DFT results

Li2IrGa (space group F-43m), holes by HSE06+SOC => Seebeck coefficient α for a doping density of 1e+18/cm³ at 300 K -3 μV/K, Seebeck coefficient α for a doping density of 1e+19/cm³ at 300 K -3 μV/K, Seebeck coefficient α for a doping density of 1e+20/cm³ at 300 K -3 μV/K, Seebeck coefficient α for a doping density of 1e+21/cm³ at 300 K -4 μV/K
rubidium copper plutonium chloride (RbCuPuCl5) (space group C2/c) by r2SCAN+rVV10 => ΔHf -1.9 eV atom⁻¹
intermetallic Mg3WRh4 (space group I4/mmm) by DFT (r2SCAN) => unscreened plasma frequency 2.74 eV, RMS Fermi velocity 4.39 ×10⁵ m/s, resistivity–mean free path product (ρλ) 30.6 ×10⁻¹⁶ Ω m², min. plasma freq. 2.61 eV, largest intraband plasma frequency 2.80 eV, ρλ product along the best axis 29.4 ×10⁻¹⁶ Ω m²
lead titanium oxide (PbTi3O7) (space group P21/m), Pb_Ti defect, crystallographic site 2e at (0.55, 0.25, 0.9), synthesis conditions most favoring the defect by r2SCAN with HSE06 band edges (remark: further charges may be stable) => midgap formation energy 1.79 eV